crystal, symmetry, case, method, remark, result
Fe3Zn, P2/m, -, r2SCAN, -, spontaneous magnetization 1.85 T; spin polarization at E_F -38 %
KAu5, P6/mmm, -, r2SCAN, -, "resistivity × MFP, worst axis 21.5 ×10⁻¹⁶ Ω m²"
"Ir3Ge7(110) on top of InGaAs2(112) [zincblende (110)], lattice match 3", -, -, r2SCAN+rVV10, -, shortest distance across the interface 2.41 Å; interface dipole potential step ΔV 0.310 eV
BiTeI, P21/m, "F on Te's site, in equilibrium with the phases into which the crystal would decompose", r2SCAN+rVV10 with HSE06 band edges, further charges may be stable, energy of formation for net charge +1 with the electron chemical potential at the VBM 0.10 eV; energy of formation for net charge -1 with the electron chemical potential at the VBM 2.40 eV
Zr2Ni3Ir3, Pmmm, -, r2SCAN, -, net spin moment 0.2 Bohr magnetons per atom
KAuNpS3, Cmcm, -, r2SCAN+rVV10, -, Np-site μ_spin magnitude (incl. SOC) 2.84 Bohr magnetons
Cs2KFeCl6, #225, -, r2SCAN+U+rVV10, -, E_hull 4 meV atom⁻¹; density 3.17 g/cm3
MnTeS, #166, -, r2SCAN+rVV10, -, Mn-site μ_spin magnitude (incl. SOC) 3.31 Bohr magnetons; Te-site μ_spin magnitude (incl. SOC) 0.20 Bohr magnetons
Mg5AuZn2, #140, -, r2SCAN, -, bare intraband plasma frequency ħω_p 5.24 eV; lowest bulk plasmon energy 11.12 eV; negative of the ratio of the real to the imaginary part of the permittivity at 633 nm 2.2; absorptance averaged over the solar spectrum in the opaque limit 15 %; daylight transmission at 10 nm thickness 22 %; hyperbolic bandwidth 0.00 eV
LaAuGaAl2, #44, -, HSE06, -, density of states within about 0.2 eV of the Fermi energy 0.217 states/eV per atom
Ti3Pd5/ZnS(001) metal-semiconductor junction, -, -, r2SCAN, -, energy per unit interface area 0.17 J/m^2
Rb3SiF7, P4/mbm, electrons, HSE06 + SOC, -, maximum power factor divided by relaxation time at 300 K 3.0 ×10¹⁰ W/(m K² s); maximum power factor divided by relaxation time at 600 K 8.5 ×10¹⁰ W/(m K² s); maximum power factor divided by relaxation time at 900 K 15 ×10¹⁰ W/(m K² s)
WO2Cl2, #26, S substitutional on Cl, r2SCAN+rVV10 with HSE06 band edges, further charges may be stable, "E_ZPL (hole capture, initial charge -1) 2.04 eV; d_FC (hole capture, initial charge state -1) 0.83 eV; mean phonon energy E_ph for capture of a hole by the -1 charge state 53 meV; lower-bound estimate of the Huang–Rhys parameter S for hole trapping in charge state -1 15.6; classical barrier for nonradiative hole capture in charge state -1 0.45 eV; peak photon energy emitted if hole capture by the -1 charge state is radiative 1.21 eV"
Ni2AgAuSe8, #12, -, r2SCAN, -, formation enthalpy -0.2 eV/atom
Sr3Y4O9, #146, -, HSE06, -, formation enthalpy -3.3 eV/atom
K2Pd2USe4, #12, calculated at 300 K, r2SCAN+rVV10, -, third- to second-order force ratio F_3/F_2 in percent at classical thermal displacements 25; percentage contribution of four-phonon processes to the scattering of heat-carrying phonons 10; percent of lattice heat conduction due to interband phonon tunneling 9